Compound & Space group & Method & Remark & Result \\
\hline
orthorhombic intermetallic Rh$_{2}$PdZn$_{3}$ & Cmmm & DFT-r2SCAN & - & stiffness coefficient c$_{44}$ 104 GPa; stiffness coefficient c$_{55}$ 105 GPa; stiffness coefficient c$_{66}$ 51.5 GPa \\
hexagonal Ca$_{3}$RuN$_{3}$ (calcium ruthenium nitride) & P6$_{3}$/m & DFT-r2SCAN & With all its spins parallel, the crystal lies 17 meV per spin above this order in r2SCAN, which is far more than in the model. So its spins don't follow the model, and none of these values can be relied on & Θ$_{CW}$ 14 K \\
triclinic AuNp$_{2}$I$_{8}$ (gold neptunium iodide) & P$\bar{1}$ & r2SCAN+rVV10 & - & net spin moment 0.64 Bohr magnetons per atom \\
tetragonal BaMnC (barium manganese carbide) & P4/nmm & r2SCAN+rVV10 & metallic, and in good metals electrons carry most of the heat & Pugh's ratio B/G 2.78; longitudinal speed of sound 3.92 km s⁻¹; S-wave velocity V$_{S}$ 1.93 km s⁻¹; average sound velocity 2.17 km s⁻¹; θ$_{Debye}$ 236 K; κ$_{ph}$,min 0.58 W/m-K \\